DFT results

## Co2P3O10 [P21/m, monoclinic]
HSE results
size of the largest magnetic moment inside any cobalt atomic sphere: 2.90 μB
size of the largest magnetic moment inside any oxygen atomic sphere: 0.10 μB

## BaHfV2O8 [P-3m1, trigonal]
r²SCAN results
electron eff. mass (ab plane): 1.1 m_e
electron effective mass along the c axis: 3.5 m_e

## Mn4OsGa [C2/m, monoclinic]
GGA-PBEsol results
remark: doubtful
computed band gap E_g: 0.00 eV

## InP(100)/CaSe(100) heterojunction
r2SCAN+rVV10 with HSE06 band edges results
valence-band offset (InP minus CaSe): 0.91 eV
conduction-band offset (InP minus CaSe): -0.56 eV

## NH4ZrSnF7 [Pmna, orthorhombic]
r²SCAN results
modulus of the zirconium nuclear quadrupole coupling e²Qq/h: 16.2 MHz
frequency of the uppermost Zr NQR line: 4.52 MHz
main component V_zz of the EFG tensor at Sn: -20.7 ×10²¹ V/m²
Sn quadrupolar asymmetry parameter η_Q: 0.19

## V3Co3Ga2 [Pn-3m, cubic]
r²SCAN results
volume: 12.1 Å3/atom

## TaSeS2 [Pnma, orthorhombic]
r²SCAN results
real part of the relative permittivity at 633 nm: 3.9
Im(ε) at 633 nm: 5.0

## H4MnBi3NS6 [R3, rhombohedral]
HSE results
volumetric mass density: 4.853 g/cm³
mean nearest-neighbour (NN) spacing: 2.027 Å
unit cell dimension a: 9.880 Å
c-axis lattice parameter: 10.83 Å
avg. NN distance at the Bi site (3 neighbors): 2.580 Å

## YNiGe [Pnma]
r²SCAN results
ω_p: 3.6 eV
root-mean-square Fermi velocity: 0.40 ×10⁶ m/s
density of states at the Fermi level for both spins: 0.54 per eV per atom
λ_e-ph: 0.43
transport electron-phonon coupling constant: 0.44
phonon energy at which the cumulative transport electron-phonon coupling reaches half its total: 15 meV

## YCuIn [Pmma, orthorhombic]
r²SCAN results
R at λ = 450 nm: 51 %
R at λ = 550 nm: 53 %
R at λ = 633 nm: 57 %
R at λ = 650 nm: 57 %

## La5PtIn2 [Pbam, orthorhombic]
r²SCAN results
interband imaginary permittivity ε″ at 3 eV: 6.7
interband imaginary permittivity ε″ at 5 eV: 6.7

## C6H8N2O2 [P21/c, monoclinic], at 3 GPa
BEEF-vdW results
computed lowest direct band-gap energy E_dir: 2.239 eV

## NbRuAs [F-43m, cubic]
DFT-LDA results
frequency of the lowest Γ-point optical mode (negative values denote imaginary frequencies): 205.8 1/cm

## BiGaCl6 [R-3, rhombohedral]
GGA-PBEsol results
isotropic shear modulus μ (Hill approximation): 17.46 GPa
modulus of elasticity (Hill average): 43.18 GPa
C11: 46.31 GPa
C12: 9.11 GPa
C13: 21.17 GPa

## a-Ge–Si–Te–S (19 at.% Ge, 30 at.% Si, 14 at.% Te and 37 at.% S)
r2SCAN+rVV10 results
remark: a learned potential made the glass; this method failed its lab check; its conductivities tend to be low
k_AF (T = 300 K): 0.200 W/mK
thermal diffusivity D at room temperature: 0.150 mm²/s

## Al6AsSb5 [Pmm2]
rMS-RPBEl results
computed lowest direct band-gap energy E_dir: 1.155 eV